First-principles data

Within HSE06, on the structure from r2SCAN, of the electrons alone, at long wavelengths, Cs2MgSiO4 (I-4) is found to have a n (HSE06) of 1.698 and a HSE06 birefringence of 0.001.

ScOI (Pmmn) was studied in HSE06, on the structure from r2SCAN+D4, of the electrons alone, at long wavelengths, where its n (HSE06) equals 2.059 and its HSE06 birefringence equals 0.306.

VThN3 (#161) was studied in HSE06, on the structure from r2SCAN, of the electrons alone, where its n (HSE06) equals 3.463 and its HSE06 birefringence equals 0.569.